First-principles data

PET-MAD-S 1.6 (machine-learned potential) gives CaHgF2I2 (space group R-3m) a cell volume (hexagonal axes) of 459.0 Å³, a number of formula units Z of 3 and a volume per atom of 25.50 Å³. r2SCAN gives BeMg₃TeS₃ (space group R3m) a unit cell volume (hexagonal axes, Z = 3) of 545.3 Å³. r2SCAN predicts that TaW₃Mo₈ (space group Immm) has a unit cell volume of 380.9 Å³ and a number of atoms in the cell of 24. PET-OMat-S (machine-learned potential) gives Mg₂ZnPd (space group Fm3̄m) a cell volume V (16 atoms) of 269.4 Å³. PBEsol predicts that ScIrO₄ (space group P2₁/c) has a cell volume V of 264.2 Å³, a number of atoms in the cell of 24 and a volume per atom of 11.01 Å³. r2SCAN predicts that Al₂STe₂ (space group Imm2) has a volume of the unit cell of 296.1 Å³, a number of formula units Z of 2 and a volume per atom of 29.61 Å³. r²SCAN0 predicts that Co₃S₄ (space group Fd3̄m) has a cell volume of 876.4 Å³ and a number of formula units Z of 8. PET-OMat-S (machine-learned potential) predicts that Ga₂AlB₃N₆ (space group P3m1) has a volume of the unit cell of 103.5 Å³ and a number of formula units Z of 1. SCAN+rVV10 predicts that SrTiN₂ (space group P4/nmm) has a cell volume V of 115.3 Å³, a number of formula units Z of 2 and a volume per atom of 14.41 Å³. r2SCAN predicts that α-PbO2-type GeO₂ has a cell volume V (12 atoms) of 109.5 Å³. r²SCAN+rVV10 gives Ca(OH)₂·H₂O (space group P2₁/m) a volume of the unit cell (Z = 2) of 149.4 Å³ and a volume per atom of 9.340 Å³. r2SCAN gives Co₃Ag₂Sn (space group C2/m) a cell volume (Z = 2) of 180.6 Å³. r²SCAN+U predicts that SrMn(PO₄)₂ (space group C2/c) has a unit cell volume of 590.9 Å³ and a number of formula units Z of 4. PBE gives wurtzite CdTe (space group P6₃mc) a conventional cell volume of 145.0 Å³ and a number of atoms in the cell of 4. r²SCAN+U predicts that RbMnPO₄ (space group P2₁) has a cell volume (Z = 4) of 448.0 Å³ and a volume per atom of 16.00 Å³. rMS-RPBEl gives Ta2V5 (space group I4/mmm) a unit-cell volume (Z = 2) of 206.0 Å³ and a volume per atom of 14.71 Å³. PET-OMat-S (machine-learned potential) gives Ga2AlBi3 (space group P63mc) a unit cell volume (12 atoms) of 406.1 Å³. HSEsol gives KBa11Mn23BP24 (space group Cm) a unit cell volume of 2534 Å³ and a number of formula units Z of 2. PBEsol gives ordered Ge₀.₅Sn₀.₅S₀.₅Se₀.₅ (space group R3m) (remark: doubtful: it relaxed to a cell whose proportions differ from the given one's by over 8%) a cell volume V (hexagonal axes, 12 atoms) of 273.8 Å³. rVV10 predicts that C₅H₄N₂S₂ (space group P2₁/m) has a unit cell volume (Z = 2) of 307.8 Å³ and a volume per atom of 11.84 Å³. r2SCAN gives K₂C₂O₅ (space group P2₁) a volume of the unit cell of 259.0 Å³, a number of atoms in the cell of 18 and a volume per atom of 14.39 Å³. SevenNet-l3i5 (machine-learned potential) predicts that CoCuAl₃ (space group P3m1) has a unit cell volume of 71.01 Å³ and a number of atoms in the cell of 5. r2SCAN predicts that Hf₂Zr₂Ga₃ (space group P6/mmm) has a volume of the conventional unit cell (7 atoms) of 131.2 Å³. PBEsol gives Na3Ba3SbBi2 (space group P-62m) a conventional cell volume (Z = 1) of 319.4 Å³. r2SCAN gives Na₃Er₄MgPd₂₄O₃₂ (space group Imm2) a unit-cell volume (Z = 2) of 1519 Å³. r2SCAN gives AcPd₃ (space group Pm3̄m) a cell volume of 78.80 Å³ and a number of atoms in the cell of 4. r2SCAN predicts that Ni4VW3O16 (space group P2) has a volume of the unit cell of 247.2 Å³, a number of atoms in the cell of 24 and a volume per atom of 10.30 Å³. MACE-MPA-0 (machine-learned potential) predicts that NbN (space group Fm3̄m) has a unit cell volume (8 atoms) of 88.15 Å³ and a volume per atom of 11.02 Å³. r2SCAN gives Yb₂RhOsO₆ (space group C2/m) a unit cell volume (Z = 2) of 233.8 Å³ and a volume per atom of 11.69 Å³. LDA gives InP (space group P6₃/mmc) a unit-cell volume (4 atoms) of 80.39 Å³. r²SCAN+rVV10 predicts that Ta2GaC MAX phase (space group P63/mmc) has a cell volume of 112.4 Å³, a number of atoms in the cell of 8 and a volume per atom of 14.05 Å³. HSEsol+SOC predicts that La3Y3InGa2Ge3 (space group C2) has a unit cell volume of 611.8 Å³ and a number of formula units Z of 2.